Simulation summary

At the r2SCAN+rVV10 level, a film of orthorhombic Cu2SnTe3(101) on cubic CeO2(111) shows a shortest interatomic distance across the interface of 1.89 Å and an interfacial dipole energy of 0.0389 eV.
At the PET-OMAD-S (machine-learned potential) level, HfSi3C4 (Amm2) (on the lattice of TiSi3C4) shows a frequency of the lowest Γ-point optical mode (negative values denote imaginary frequencies) of 111.3 cm^-1.
According to r2SCAN+rVV10, a film of cubic V(100) on tetragonal NbAs(001) has a shortest interatomic distance across the interface of 2.47 Å.
At the r2SCAN+rVV10 level, a-Si0.84Al0.1P0.06Ox (remark: a learned potential made the glass; the cells have voids) shows a density ρ of 2.26 g cm⁻³.
At the rev-vdW-DF2 level, Pm2SCl2 (R-3m) shows an interlayer slip barrier per unit area of 1.34 meV/Å^2 and a sliding energy barrier (higher value if there are two interlayer gaps) of 1.34 meV/Å^2.
According to r2SCAN+rVV10, K2LiInP2 (Ibam) has a Vzz at the K nucleus of -0.65 ×10²¹ V/m², an EFG asymmetry parameter η at the K site of 0.87, a magnitude of e²qQ/h at the K site of 0.942 MHz, a position of the highest-frequency peak in the potassium NQR spectrum of 0.528 MHz, a Vzz at the Li nucleus of -0.08 ×10²¹ V/m² and an EFG asymmetry parameter η at the Li site of 0.83.
At the r2SCAN meta-GGA level, Zr2RhSi (Pmc21) shows a Vzz at the Rh nucleus of 9.17 ×10²¹ V/m², an EFG asymmetry parameter η at the Rh site of 0.29, a Vzz at the Si nucleus of 0.70 ×10²¹ V/m² and an EFG asymmetry parameter η at the Si site of 0.45.
According to r2SCAN meta-GGA, zinc-blende boron arsenide (+1% biaxial strain in the (110) plane) has a frequency of the lowest Γ-point optical mode (negative values denote imaginary frequencies) of 680.5 cm^-1, a lattice thermal conductivity (κxx + κyy + κzz)/3 at 300 K of 1337 W m⁻¹ K⁻¹ and a lattice thermal conductivity (κxx + κyy + κzz)/3 at 300 K with one isotope per element of 1567 W m⁻¹ K⁻¹. When unstrained BAs (zincblende, F-43m) is measured, the thermal conductivity is 1260 W/(m K) (single crystal, 298 K, isotopically pure 10B, highest of many spots, time-domain thermoreflectance).
According to revTPSS, Na5Al3F14 (P4/mnc) has a theoretical band-gap energy of 6.95 eV.
At the r2SCAN, harmonic level, discandium carbide (P-3m1) shows a r2SCAN frequency of the lowest optical mode at Γ (negative values denote imaginary frequencies) of 208 cm^-1, a highest Γ-point phonon frequency without LO-TO splitting (r2SCAN) of 442 cm^-1, a softest cell-doubling zone-boundary phonon in r2SCAN (imaginary frequencies given as negative) of 35 cm^-1, a r2SCAN imaginary soft-mode frequency (most negative value, 0 if none) of 0 cm^-1, an upper limit of the r2SCAN phonon spectrum of 586 cm^-1 and an average phonon frequency ⟨ω⟩ calculated with r2SCAN of 300 cm^-1.
According to r2SCAN meta-GGA, Hf2CrNi (P4/mmm) has a magnetic polarization J of 0.27 T and a spin polarization at the Fermi level of -8 %.
At the r2SCAN meta-GGA level, orthorhombic dicalcium silicide (Pnma) shows a Bader partial charge averaged over Ca sites of 1.31 e and a Bader partial charge averaged over Si sites of -2.63 e.
According to r2SCAN meta-GGA, the (111) surface of Dy2O3 (Ia-3) (ending in 3 O over 3 O and 3 O, from the bulk band edges) (remark: 4f levels left out) has an E_vac − E_VBM of 6.23 eV.
According to r2SCAN meta-GGA, LiLa(CO3)2 (C2/c) (at 600 K) has a constant-volume heat capacity of 3.01 MJ/(m³ K).
According to r2SCAN meta-GGA, Ca2AgI5 (C2/m) has a mean atomic volume of 40.6 Å³/atom.
At the r2SCAN meta-GGA level, Hf2MnRu (P4/mmm) shows a Hf 5d projected DOS at the Fermi level (states/eV per Hf atom) of 0.40, a Mn 3d projected DOS at the Fermi level (states/eV per Mn atom) of 1.06 and a Ru 4d projected DOS at the Fermi level (states/eV per Ru atom) of 0.27.
At the HSE06 hybrid DFT level, AuSbAs (P3m1) shows a mean atomic volume of 21.9 Å³/atom.
At the r2SCAN meta-GGA level, Zr3Ir2CuGa2Al (Amm2) shows a magnitude of e²qQ/h at the Ga site of 21.1 MHz, a position of the highest-frequency peak in the gallium NQR spectrum of 11.8 MHz, a Vzz at the Al nucleus of -1.74 ×10²¹ V/m², an EFG asymmetry parameter η at the Al site of 0.87, a magnitude of e²qQ/h at the Al site of 6.15 MHz and a position of the highest-frequency peak in the aluminum NQR spectrum of 1.66 MHz.
According to r2SCAN+rVV10, BaAu2SiSeS3 (P1) has an elastic constant C45 of -0.5 GPa, an elastic constant C46 of -0.2 GPa and an elastic constant C56 of 2.5 GPa.
According to r2SCAN meta-GGA, TiW3 (Fm-3m) has an αV/3 at 100 K of 3.3 ×10⁻⁶ K⁻¹, an αV/3 at 200 K of 4.9 ×10⁻⁶ K⁻¹, an αV/3 at 300 K of 5.3 ×10⁻⁶ K⁻¹, an αV/3 at 400 K of 5.5 ×10⁻⁶ K⁻¹, an αV/3 at 500 K of 5.6 ×10⁻⁶ K⁻¹ and an αV/3 at 700 K of 5.7 ×10⁻⁶ K⁻¹.
At the r2SCAN meta-GGA level, Ac2CdOsO8 (P-1) shows an average Bader volume per Cd atom of 18.0 Å³, an average Bader volume per Ac atom of 20.6 Å³, an average Bader volume per Os atom of 8.9 Å³ and an average Bader volume per O atom of 13.1 Å³.
According to r2SCAN+rVV10 shifted to the HSE06 gap, Fr3PaS4 (Cmmm) has a refractive index at 589 nm for light polarized along a of 2.11, a refractive index for 589 nm light polarised parallel to the b-axis of 2.30 and a refractive index at 589 nm for light polarized along c of 2.24.
At the r2SCAN meta-GGA level, Ba2Sr3InAl5 (P-6m2) shows a reflectivity (450 nm) of 48 %, a reflectivity (550 nm) of 50 %, a reflectivity (633 nm) of 49 % and a reflectivity (650 nm) of 50 %.
According to PET-OMat-S (machine-learned potential), CsZn4BiAs2 (P4/mmm) (+2% uniaxial strain along [001], other dimensions held) (remark: without LO-TO splitting) has a top zone-centre optical mode of 202 cm^-1.
At the r2SCAN meta-GGA level, La3Mg2Zn9 (Immm) shows a CIE 1976 lightness of 83, a CIELAB a* of 0.00, a CIELAB b* of -1 and a C* of 1.
At the r2SCAN+U level, Y4Ni3MnO12 (P-1) shows an O 2p orbital occupancy per atom of 5.0 and a barycentre of the filled part of the O 2p band referenced to the valence band edge Ev of -2.81 eV.
At the r2SCAN+rVV10 level, a film of rhombohedral MgCN2(11-20) on orthorhombic GeS(100) shows an interfacial work of separation of 0.367 J m⁻², a shortest interatomic distance across the interface of 2.91 Å and an interfacial dipole energy of 0.178 eV.
At the GGA-PBEsol level, Sc2InSe (R3m) shows a frequency of the lowest Γ-point optical mode (negative values denote imaginary frequencies) of 81.91 cm^-1, a ρab (phonon-limited, 300 K) of 46.23 μΩ cm, a c-axis ρe-ph at 300 K of 55.15 μΩ cm, an electron-phonon interaction constant lambda of 0.439 and a conduction-electron mean free path at 300 K of 4.867 nm.
According to r2SCAN with HSE06 band edges, a missing lanthanum atom (VLa) in La2NBr2F (Ibam) (in the growth that favours it most) (remark: further charges may be stable) has a defect formation energy ΔHD,q (q = -3, EF = EV) of 10.27 eV.
According to HSE06 with spin–orbit coupling, p-type conduction in BaHfSi3O9 (P-6c2) has a thermopower at 600 K for a doping level of 1e+18 cm⁻³ of 764 μV K⁻¹, a thermopower at 600 K for a doping level of 1e+19 cm⁻³ of 565 μV K⁻¹, a thermopower at 600 K for a doping level of 1e+20 cm⁻³ of 367 μV K⁻¹ and a thermopower at 600 K for a doping level of 1e+21 cm⁻³ of 172 μV K⁻¹.
According to r2SCAN meta-GGA, LiCaPaF8 (I-4) has a r2SCAN Eg w/o SOC of 4.82 eV.
According to r2SCAN+rVV10, Fr4K2BiSb (P-6m2) has a K 3p orbital occupancy per atom of 6.0, a barycentre of the filled part of the K 3p band referenced to the valence band edge Ev of -15.02 eV, a Bi 6s orbital occupancy per atom of 1.9, a barycentre of the filled part of the Bi 6s band referenced to the valence band edge Ev of -9.03 eV, a Bi 6p orbital occupancy per atom of 4.7 and a barycentre of the filled part of the Bi 6p band referenced to the valence band edge Ev of -0.36 eV.